Calculated properties

## Li2InAsS4 in I-42m, tetragonal
DFT (PBEsol) results
CBM effective mass: 0.68 m₀